First-principles data

Formula & Space group & Method & Result \\
\hline
tetragonal Zn$_4$Ba$_9$N & I4/m & r2SCAN & size of the N NMR quadrupolar coupling C$_Q$ 0.439 MHz; N NQR frequency ν$_{NQR}$ (highest line) 0.329 MHz \\
orthorhombic Al$_2$InBa$_8$ & Immm & r2SCAN & size of the Al NMR quadrupolar coupling C$_Q$ 3.28 MHz; Al NQR frequency ν$_{NQR}$ (highest line) 0.906 MHz \\
monoclinic C$_{13}$H$_{11}$Cl$_2$N$_2$Sb & P2$_1$/m & r2SCAN+rVV10 & size of the Sb NMR quadrupolar coupling C$_Q$ 933 MHz; Sb NQR frequency ν$_{NQR}$ (highest line) 280 MHz; principal EFG component V$_{zz}$ at the Cl site 9.50 ×10²¹ V/m²; Cl-site field-gradient asymmetry parameter 0.18; size of the Cl NMR quadrupolar coupling C$_Q$ 18.8 MHz; Cl NQR frequency ν$_{NQR}$ (highest line) 9.44 MHz \\
α-SrGeP$_2$O$_8$ & - & r2SCAN & size of the Ge NMR quadrupolar coupling C$_Q$ 18.4 MHz; Ge NQR frequency ν$_{NQR}$ (highest line) 3.02 MHz; principal EFG component V$_{zz}$ at the P site -2.88 ×10²¹ V/m²; P-site field-gradient asymmetry parameter 0.05 \\
orthorhombic Ga$_2$CuMg & Cmcm & r2SCAN & size of the Cu NMR quadrupolar coupling C$_Q$ 5.81 MHz; Cu NQR frequency ν$_{NQR}$ (highest line) 2.93 MHz; principal EFG component V$_{zz}$ at the Ga site -3.11 ×10²¹ V/m²; Ga-site field-gradient asymmetry parameter 1; size of the Ga NMR quadrupolar coupling C$_Q$ 12.9 MHz; Ga NQR frequency ν$_{NQR}$ (highest line) 7.41 MHz \\
KMnP & P4/nmm & r2SCAN & size of the Mn NMR quadrupolar coupling C$_Q$ 22.6 MHz; Mn NQR frequency ν$_{NQR}$ (highest line) 6.79 MHz; principal EFG component V$_{zz}$ at the P site -0.07 ×10²¹ V/m²; P-site field-gradient asymmetry parameter 0.00 \\
Tl3NiMn2Cl9 & P-3m1 & r2SCAN+U & size of the Mn NMR quadrupolar coupling C$_Q$ 0.513 MHz; Mn NQR frequency ν$_{NQR}$ (highest line) 0.154 MHz \\
monoclinic MnMg$_2$SbO$_6$ & P2$_1$/m & r2SCAN+U & size of the Sb NMR quadrupolar coupling C$_Q$ 205 MHz; Sb NQR frequency ν$_{NQR}$ (highest line) 57.7 MHz \\
MgScAlO4 & R3m & r2SCAN & size of the Sc NMR quadrupolar coupling C$_Q$ 21.6 MHz; Sc NQR frequency ν$_{NQR}$ (highest line) 4.64 MHz; principal EFG component V$_{zz}$ at the Al site -2.78 ×10²¹ V/m²; Al-site field-gradient asymmetry parameter 0.00; size of the Al NMR quadrupolar coupling C$_Q$ 9.86 MHz; Al NQR frequency ν$_{NQR}$ (highest line) 2.96 MHz \\
tetragonal In$_2$CdPbCl$_6$ & P4mm & r2SCAN+rVV10 & size of the In NMR quadrupolar coupling C$_Q$ 10.7 MHz; In NQR frequency ν$_{NQR}$ (highest line) 1.77 MHz \\
tetragonal PdCo$_2$Ge$_2$ & P4/mbm & r2SCAN & size of the Pd NMR quadrupolar coupling C$_Q$ 97.3 MHz; Pd NQR frequency ν$_{NQR}$ (highest line) 29.2 MHz; principal EFG component V$_{zz}$ at the Ge site 5.45 ×10²¹ V/m²; Ge-site field-gradient asymmetry parameter 0.87; size of the Ge NMR quadrupolar coupling C$_Q$ 25.8 MHz; Ge NQR frequency ν$_{NQR}$ (highest line) 4.03 MHz \\
CrMnCo2 & P4/mmm & r2SCAN & size of the Mn NMR quadrupolar coupling C$_Q$ 24.1 MHz; Mn NQR frequency ν$_{NQR}$ (highest line) 7.24 MHz; principal EFG component V$_{zz}$ at the Co site -3.83 ×10²¹ V/m²; Co-site field-gradient asymmetry parameter 0.60; size of the Co NMR quadrupolar coupling C$_Q$ 38.9 MHz; Co NQR frequency ν$_{NQR}$ (highest line) 8.03 MHz \\